First-principles data

r2SCAN predicts that Sc4Si3GeO14 (Pm, no. 6) has a lowest zone-center optical phonon frequency (negative if imaginary) of 141.9 cm^-1, an average high-frequency dielectric constant of 3.557 and a direction-averaged n(0) of 1.886.
r2SCAN predicts that MgBeSn2P4 (I-4, no. 82) has a lowest zone-center optical phonon frequency (negative if imaginary) of 95.89 cm^-1, an average high-frequency dielectric constant of 9.198 and a direction-averaged n(0) of 3.033.
LDA predicts that Sc2AuIn (P4/mmm) (at 1 GPa) has a lowest zone-center optical phonon frequency (negative if imaginary) of 79.64 cm^-1.
HSE06 predicts that CdHgS2 (I-42d) (+1.5% biaxial strain in the (100) plane) has a lowest zone-center optical phonon frequency (negative if imaginary) of 35.05 cm^-1.
r2SCAN predicts that In2B2AsBi3 (C2, no. 5) has a lowest zone-center optical phonon frequency (negative if imaginary) of 41.42 cm^-1.
PET-OMAD-S (machine-learned potential) predicts that Ge2N2O (Cmc21, no. 36) has a lowest zone-center optical phonon frequency (negative if imaginary) of 133.1 cm^-1.
PET-OMat-S (machine-learned potential) predicts that In3AlSbAs3 (Pmm2, no. 25) (under 2 GPa pressure) has a lowest zone-center optical phonon frequency (negative if imaginary) of 40.52 cm^-1.
SevenNet-0 (machine-learned potential) predicts that PdNi4AlP (P4/mmm, no. 123) has a lowest zone-center optical phonon frequency (negative if imaginary) of 89.79 cm^-1.
vdW-DF-cx predicts that SrHgSi (P63/mmc, no. 194) has a lowest zone-center optical phonon frequency (negative if imaginary) of 39.26 cm^-1.
PBEsol gives In2Al5As5Bi2 (R3m, no. 160) a lowest zone-center optical phonon frequency (negative if imaginary) of 22.94 cm^-1, a lattice thermal conductivity at 300 K, averaged over x, y and z of 7.917 W m-1 K-1, a phonon thermal conductivity perpendicular to the c-axis at 300 K of 9.717 W m-1 K-1, a c-axis lattice thermal conductivity at 300 K of 4.317 W m-1 K-1 and an isotopically pure lattice thermal conductivity κ_pure at 300 K, averaged over x, y and z of 7.919 W m-1 K-1.
r2SCAN predicts that c-BN (+3.6% strain applied along the [001] axis) has a lowest zone-center optical phonon frequency (negative if imaginary) of 989.1 cm^-1.
PBEsol predicts that Ba2LaRuO6 (R-3, no. 148) (-2% strain applied along the [11-20] axis) (remark: not the ground state) has a lowest zone-center optical phonon frequency (negative if imaginary) of 54.17 cm^-1.